Computed values

Ba2PCl (R-3m); r²SCAN; total magnetic moment per formula unit: 0.00 μB